{"formula": "RhYTeO6", "sg": "P312, #149", "case": "temperature: 300", "xc": "Boltzmann equation in PET-MAD, on a structure that the potential relaxed and DFT didn't", "Tr(κ_L)/3 at 300 K (BTE, ML interatomic potential) [W/m·K]": 12.62, "phonon thermal conductivity in the direction of highest conductivity at 300 K from Boltzmann transport calculations with an ML potential [W/m·K]": 14.35, "smallest eigenvalue of κ_lat (ML potential, phonon BTE, T = 300 K) [W/m·K]": 9.16, "ratio of κ_L along the most conductive direction to that along the least conductive at 300 K (Boltzmann transport, ML interatomic potential)": 1.57, "direction-averaged LTC in the isotopically pure limit at 300 K (MLP-based phonon BTE) [W/m·K]": 12.73, "average fractional linewidth Γ/ω at T = 300 K from the phonon BTE with an ML potential [%]": 0.77}